First-principles data

Within DFT (LDA), Al2In2N5Sc [C2/m] is found to have a volume of the unit cell (20 atoms) of 209.2 Å³.